{"formula": "tetragonal Cu1 Li3 Mg4", "sg": "No. 123", "xc": "r2SCAN", "distance to the convex hull [meV atom⁻¹]": 16, "cohesive energy [eV/atom]": 1.99, "DOS(E_F) [per eV per atom]": 0.36, "γ_band [mJ/(mol K²)]": 6.72, "mass density [g/cm^3]": 2.01}
{"formula": "hexagonal Mn12 P7 Zr2", "sg": "No. 174", "xc": "r2SCAN", "distance to the convex hull [meV atom⁻¹]": 0.0, "cohesive energy [eV/atom]": 4.26, "DOS(E_F) [per eV per atom]": 0.36, "γ_band [mJ/(mol K²)]": 18.1, "mass density [g/cm^3]": 6.40}
{"formula": "tetragonal In1 La2 Rh2", "sg": "No. 127", "xc": "r2SCAN", "distance to the convex hull [meV atom⁻¹]": 37, "cohesive energy [eV/atom]": 5.01, "DOS(E_F) [per eV per atom]": 0.56, "γ_band [mJ/(mol K²)]": 6.65, "mass density [g/cm^3]": 8.50}
{"formula": "rhombohedral Ge1 Ni2 Sr1", "sg": "No. 166", "xc": "r2SCAN", "distance to the convex hull [meV atom⁻¹]": 1, "cohesive energy [eV/atom]": 4.16, "DOS(E_F) [per eV per atom]": 0.55, "γ_band [mJ/(mol K²)]": 5.24, "mass density [g/cm^3]": 6.06}